orthorhombic Al<sub>5</sub>Ru<sub>6</sub>Ta in Cmmm; MACE-MPA-0 (machine-learned potential); cell volume V: 337.8 Å³; number of formula units Z: 2
cubic Nb<sub>3</sub>TaB<sub>4</sub> in Pm-3m; hybrid DFT (HSE06); cell volume V (8 atoms): 96.35 Å³; volume per atom: 12.04 Å³
rhombohedral Ga<sub>2</sub>AuAgO<sub>4</sub> in R-3m; hybrid DFT (HSE06); cell volume V (hexagonal axes, Z = 3): 289.0 Å³
wolframite-type MoMgO<sub>4</sub>; optB86b-vdW; cell volume V (Z = 2): 131.2 Å³; volume per atom: 10.93 Å³
cubic AlBaRbH<sub>6</sub> in F-43m; DFT (r2SCAN); cell volume V: 518.0 Å³; number of formula units Z: 4; volume per atom: 14.39 Å³
hexagonal Ni<sub>2</sub>Si<sub>3</sub> in P6<sub>3</sub>/mmc; DFT (PBEsol); cell volume V: 127.8 Å³; number of formula units Z: 2; volume per atom: 12.78 Å³
monoclinic C<sub>4</sub>H<sub>7</sub>N<sub>3</sub>S<sub>2</sub> in P2<sub>1</sub>/c; r2SCAN+rVV10 (remark: doubtful: the cells may differ in a second way, such as a distortion that only some of them made, so their differences needn't come from the stated change); cell volume V (64 atoms): 676.9 Å³
Heusler ZrAu2In in Fm-3m; AM05; cell volume V: 302.5 Å³; number of formula units Z: 4; volume per atom: 18.90 Å³
triclinic Cr<sub>4</sub>O<sub>11</sub> in P1; DFT (r2SCAN); cell volume V (Z = 1): 237.4 Å³
tetragonal AgNiCaSi<sub>2</sub> in I-4m2; hybrid DFT (HSE06); cell volume V (Z = 2): 171.4 Å³
In3Al2P2As3 in Cm; DFT (PBEsol); cell volume V: 497.8 Å³; number of formula units Z: 2
rhombohedral Pt<sub>2</sub>V<sub>3</sub>Ta<sub>3</sub> in R32; DFT (PBEsol); cell volume V (hexagonal axes): 367.2 Å³; number of atoms in the cell: 24
tetragonal Pt<sub>3</sub>RhSr<sub>2</sub>Si<sub>4</sub> in P-4m2; r2SCAN+rVV10; cell volume V (Z = 1): 178.3 Å³; volume per atom: 17.83 Å³
BaBiPoTe2 in P4/nmm; r2SCAN+rVV10; cell volume V: 367.6 Å³; number of atoms in the cell: 10; volume per atom: 36.76 Å³
SnGeSi4 in R-3m; DFT (r2SCAN); cell volume V (hexagonal axes): 821.2 Å³; number of formula units Z: 6
La8Zn in I4/mmm; MACE-MPA-0 (machine-learned potential); cell volume V (Z = 2): 607.8 Å³
monoclinic Al<sub>4</sub>CoTa<sub>2</sub> in Cm; PET-OMat-S (machine-learned potential); cell volume V: 216.0 Å³; number of formula units Z: 2; volume per atom: 15.43 Å³
chalcopyrite AgGaSe2 in I-42d; DFT (PBE); cell volume V: 413.5 Å³; number of atoms in the cell: 16
tetragonal Au<sub>4</sub>Rb<sub>6</sub>F in P4/mnc; DFT (r2SCAN); cell volume V (Z = 2): 780.8 Å³
ZnBe4S2Se3 in Imm2; rVV10; cell volume V: 350.6 Å³; number of formula units Z: 2; volume per atom: 17.53 Å³
hexagonal SnFe<sub>2</sub>Ge in P-6m2; MACE-MPA-0 (machine-learned potential); cell volume V (12 atoms): 194.9 Å³; volume per atom: 16.24 Å³
orthorhombic Sn<sub>2</sub>SrBaS<sub>6</sub> in Amm2; DFT (r2SCAN); cell volume V (20 atoms): 480.5 Å³
Sc6CuAuAl4 in I4/mmm; DFT (PBEsol); cell volume V (24 atoms): 444.3 Å³
hexagonal AlNbTiC in P6<sub>3</sub>mc; DFT (PBEsol); cell volume V: 111.3 Å³; number of atoms in the cell: 8
tetragonal PtNaH<sub>2</sub> in P4/mmm; DFT (r2SCAN); cell volume V (Z = 1): 44.52 Å³
monoclinic AgCsS<sub>3</sub> in C2/c; DFT (PBEsol); cell volume V (20 atoms): 536.7 Å³
rhombohedral Al<sub>4</sub>LaLiGe<sub>2</sub> in R-3m; DFT (PBEsol); cell volume V (hexagonal axes, Z = 3): 482.6 Å³; volume per atom: 20.11 Å³
orthorhombic MgSiO<sub>3</sub> in Ibam; DFT (PBE); cell volume V (Z = 8): 574.4 Å³
monoclinic Al<sub>4</sub>GaP<sub>5</sub> in Cm; PET-OMat-S (machine-learned potential); cell volume V: 417.7 Å³; number of formula units Z: 2
monoclinic Si<sub>2</sub>OSe<sub>3</sub> in C2/m; HSE06+D3; cell volume V (Z = 4): 623.5 Å³
CaLaGe3 in Cmcm; DFT (PBEsol); cell volume V (20 atoms): 471.8 Å³
ZrAuGe2 in P4/nmm; DFT (r2SCAN); cell volume V (8 atoms): 145.0 Å³